Calculated properties

K4TlMn3Br12 (#229) by r2SCAN+U+rVV10 => energy above hull 85 meV/atom, density 3.90 g/cm³, formation energy with spin-orbit coupling -1.393 eV/atom
KCe(CO3)2 (#15) by r2SCAN+U => energy above hull 0.0 meV/atom, density 3.51 g/cm³